{"compound": "MgGeTeO6", "space_group": "P312", "method": "SCAN", "volume of the unit cell (9 atoms) [Å³]": 96.61}
{"compound": "TlBa2Sr2V3O12", "space_group": "R-3m", "method": "r²SCAN", "conventional cell volume (hexagonal axes, Z = 6) [Å³]": 1878, "volume per atom [Å³]": 15.65}
{"compound": "moganite (silicon(IV) oxide)", "method": "HSE", "cell volume V (36 atoms) [Å³]": 484.6, "volume per atom [Å³]": 13.46}
{"compound": "monoclinic Sc4YN5", "space_group": "C2/m", "method": "GGA-PBE", "conventional cell volume [Å³]": 243.2, "number of formula units Z": 2}
{"compound": "Ti3Ni3PtSb4", "space_group": "Cm", "method": "GGA-PBEsol", "cell volume (22 atoms) [Å³]": 411.2}
{"compound": "BaAgAuS2", "space_group": "Cmme", "method": "PET-OMAD-S (machine-learned potential)", "unit cell volume [Å³]": 444.3, "number of formula units Z": 4}
{"compound": "tetragonal Mn2AgSnS4", "space_group": "I-4", "method": "GGA-PBEsol", "unit cell volume (16 atoms) [Å³]": 348.1}
{"compound": "orthorhombic Co2RhSn3", "space_group": "Cmmm", "method": "r²SCAN", "volume of the conventional unit cell (Z = 2) [Å³]": 216.4, "volume per atom [Å³]": 18.03}
{"compound": "rhombohedral LaCdAsO", "space_group": "R-3m", "method": "r²SCAN", "unit cell volume (hexagonal axes) [Å³]": 515.3, "number of formula units Z": 6}
{"compound": "tetragonal Sr2PdLiN", "space_group": "P4/mmm", "method": "GGA-PBEsol", "conventional cell volume [Å³]": 104.2, "number of formula units Z": 1, "volume per atom [Å³]": 20.84}
{"compound": "trigonal Ga2NAs", "space_group": "P3m1", "method": "r²SCAN", "unit cell volume [Å³]": 66.74, "number of atoms in the cell": 4, "volume per atom [Å³]": 16.69}
{"compound": "fcc lanthanum metal", "method": "GGA-PBEsol", "unit cell volume (4 atoms) [Å³]": 136.2}
{"compound": "tetragonal LiIn2AsS2", "space_group": "I-4m2", "method": "GGA-PBEsol", "cell volume V (Z = 2) [Å³]": 290.3}
{"compound": "orthorhombic K2NaOsO6", "space_group": "Fmm2", "method": "HSE", "conventional cell volume (40 atoms) [Å³]": 596.0}
{"compound": "orthorhombic ZrGeTe4", "space_group": "Cmc21", "method": "rev-vdW-DF2", "volume of the conventional unit cell [Å³]": 709.6, "number of formula units Z": 4}
{"compound": "cubic Pb2AlTaO6", "space_group": "Fm-3m", "method": "GGA-PBEsol", "unit-cell volume (40 atoms) [Å³]": 480.1}